Cs2Pt3S4 (Fmmm), at 600 K | r2SCAN+rVV10 | lattice thermal conductivity κ$_{L}$ of an individual 100 nm crystallite along the a axis: 2.1 W/(m K) | grain-interior phonon thermal conductivity parallel to b at 100 nm grain size: 1.9 W/(m K) | grain-interior phonon thermal conductivity parallel to c at 100 nm grain size: 0.26 W/(m K)
Cr3Te4 (C2/m) | r2SCAN+rVV10 | stiffness matrix element C$_{44}$: 35.3 GPa | stiffness matrix element C$_{55}$: 31.6 GPa | stiffness matrix element C$_{66}$: 27.5 GPa | stiffness matrix element C$_{15}$: -9.6 GPa | stiffness matrix element C$_{25}$: 5.8 GPa | stiffness matrix element C$_{35}$: 4.3 GPa
Nb6InSi (F4132) | anisotropic Eliashberg theory in r2SCAN | anisotropic Eliashberg T$_{c}$ (r2SCAN): 22.1 K
Pt-Cu-Al compound PtCuAl$_{2}$ (P$\bar{6}$m2, no. 187) | hybrid DFT (HSE06) | softest optical mode frequency at q = 0 (negative if unstable): 82.59 1/cm